## WNb5 (space group Cmmm, #65)
TM results
unit-cell volume (12 atoms): 209.2 Å³

## Sn2PbBaO6 (space group Pmm2, #25)
PBE results
unit-cell volume (Z = 1): 143.8 Å³
volume per atom: 14.38 Å³

## Ba7Bi3O2 (space group I4/mmm)
r²SCAN results
unit-cell volume (Z = 2): 852.5 Å³

## Ga5NP4 (space group Imm2, #44)
PBEsol results
unit-cell volume (20 atoms): 361.6 Å³
volume per atom: 18.08 Å³

## HfNiO3 (space group R3c, #161)
PBEsol results
unit-cell volume (hexagonal axes, 30 atoms): 326.4 Å³
volume per atom: 10.88 Å³

## Sn2PtTi6 (space group P-62m, #189)
BEEF-vdW results
unit-cell volume (Z = 1): 165.1 Å³

## YCa2Sr6O9 (space group P-3m1, #164)
r2SCAN+rVV10 results
unit-cell volume: 283.5 Å³
number of formula units Z: 1

## TiCu2N2 (space group P-3m1, #164)
PBEsol results
unit-cell volume (5 atoms): 49.50 Å³

## Sr2IrPtIn4 (space group Amm2)
HSEsol results
unit-cell volume (Z = 2): 377.6 Å³

## Ni2LaP2 (space group I4/mmm, #139)
r²SCAN results
unit-cell volume (Z = 2): 154.5 Å³

## CuAgGa2S2Se2 (space group P1)
r²SCAN results
unit-cell volume: 172.7 Å³
number of atoms in the cell: 8

## Ag (metallic silver) (space group Fm-3m, #225)
r²SCAN results
unit-cell volume (4 atoms): 69.25 Å³
volume per atom: 17.31 Å³

## HfZrMoSe6 (space group P312)
rev-vdW-DF2 results
unit-cell volume: 207.6 Å³
number of atoms in the cell: 9
volume per atom: 23.06 Å³

## Sn2GeC (space group P-4m2, #115)
PET-OMAD-S (machine-learned potential) results
unit-cell volume (4 atoms): 86.50 Å³
volume per atom: 21.63 Å³

## ZrW2TaSeS7 (space group Pm, #6)
PBE+D3(BJ) results
unit-cell volume (12 atoms): 228.1 Å³

## Cu2NiFe (space group I-4m2, #119)
MACE-MPA-0 (machine-learned potential) results
unit-cell volume (Z = 2): 93.95 Å³

## Ti2VC2Si (space group P3m1)
PET-MAD-S 1.6 (machine-learned potential) results
unit-cell volume: 138.2 Å³
number of formula units Z: 2

## Sc2ZnO4 (space group Fd-3m, #227)
r2SCAN+D3(BJ) results
unit-cell volume: 658.3 Å³
number of formula units Z: 8

## PtV5 (space group Cmmm, #65)
PBEsol results
unit-cell volume: 158.3 Å³
number of formula units Z: 2

## Ta2C (ditantalum carbide) (space group R-3m, #166)
PBE results
unit-cell volume (hexagonal axes): 125.5 Å³
number of formula units Z: 3

## c-zirconium(IV) oxide
r²SCAN results
unit-cell volume: 132.0 Å³
number of formula units Z: 4

## Bi2CuO4 (space group P4/ncc)
r2SCAN+U results
unit-cell volume: 423.1 Å³
number of atoms in the cell: 28

## Gd2Pt12B5 (space group P1)
r²SCAN results
unit-cell volume: 279.7 Å³
number of formula units Z: 1
volume per atom: 14.72 Å³

## SnNi2Au (space group P4/mmm, #123)
HSE12+SOC results
unit-cell volume (Z = 1): 56.99 Å³